DFT results

W2Be10C7 in P-3m1, No. 164 was studied in r2SCAN+rVV10, where its unit cell volume equals 143.4 Å³ and its number of atoms in the cell equals 19. TiTaO4 in Cmmm was studied in DFT-PBEsol, where its volume of the unit cell equals 133.2 Å³ and its number of formula units Z equals 2. Within DFT-PBEsol, Mo (molybdenum) in Im-3m, No. 229 is found to have a unit cell volume of 30.65 Å³ and a number of atoms in the cell of 2. Within r2SCAN+rVV10, Li2SnSiS4 in I-42m is found to have a cell volume of 313.6 Å³ and a number of formula units Z of 2. In6P5N in C222, No. 21 was studied in PET-MAD-S 1.6 (machine-learned potential), where its cell volume V (Z = 2) equals 568.4 Å³ and its volume per atom equals 23.68 Å³. RhIr2Pt4 in R-3m, No. 166 was studied in DFT-r2SCAN, where its volume of the conventional unit cell (hexagonal axes, Z = 3) equals 309.8 Å³. Within HISS, TaNb2Sb3 in Imm2 is found to have a unit-cell volume (24 atoms) of 494.6 Å³. Sc7BBr12 in R-3 was studied in r2SCAN+rVV10, where its unit cell volume (hexagonal axes) equals 1505 Å³ and its number of atoms in the cell equals 60. Within PBE+U, Ag2VAlO4 in Imma, No. 74 is found to have a unit cell volume (Z = 4) of 361.3 Å³. zircon-type yttrium orthoarsenate in I41/amd, No. 141 was studied in DFT-HSE06, where its volume of the conventional unit cell (Z = 4) equals 314.2 Å³ and its volume per atom equals 13.09 Å³. NbTiMoS6 in P3m1 was studied in HSE06+D3(BJ), where its unit cell volume (Z = 1) equals 156.6 Å³. RbTl2BSe3 in P21/c, No. 14 was studied in r2SCAN+rVV10, where its volume of the conventional unit cell (28 atoms) equals 800.8 Å³ and its volume per atom equals 28.60 Å³. Within DFT-r2SCAN, glaserite-type rubidium lutetium double phosphate is found to have a unit-cell volume of 223.7 Å³, a number of atoms in the cell of 14 and a volume per atom of 15.98 Å³. BeThO3 in Pm-3m, No. 221 was studied in DFT-HSE06, where its cell volume V equals 47.60 Å³ and its number of formula units Z equals 1. TiMoRu2Si2 in Pmc21, No. 26 was studied in SevenNet-0 (machine-learned potential), where its unit cell volume (Z = 2) equals 172.2 Å³. TmHgPb in P-62m, No. 189 was studied in DFT-r2SCAN, where its unit cell volume (Z = 3) equals 236.0 Å³.